At the r²SCAN level, Ag3OF (space group P21/c, no. 14) shows a volume per atom of 15.0 Å^3/atom.